| compound | space group | method | transport spin polarization [%] | minimum plasma frequency over all directions [eV] | maximum plasma frequency over all directions [eV] | resistivity–mean free path product [10⁻¹⁶ Ω m²] | ρλ along the best axis [10⁻¹⁶ Ω m²] | ρ × λ (worst-case axis) [10⁻¹⁶ Ω m²] |
|---|---|---|---|---|---|---|---|---|
| TiCo2Ni | P4/mmm | r²SCAN | -40 | 3.92 | 4.09 | 13.1 | 11.1 | 14.4 |